Simulation summary

B3O3N (space group R32) / first-order quasi-harmonic phonons in HSE06 (with r2SCAN's k-mesh correction) / HSE06 direction-averaged linear CTE at 300 K 12.5 ppm/°C / linear expansion coefficient α averaged over 300–1000 K with the HSE06 hybrid functional 14.7 ppm/°C / HSE06-calculated mean Grüneisen constant at 300 K 0.44 / thermal pressure coefficient γV at 300 K calculated with HSE06 0.85 MPa/K / Reuss bulk modulus BR at 300 K (HSE06) 21.5 GPa / Cp(300 K) from HSE06 82.6 J/(mol K)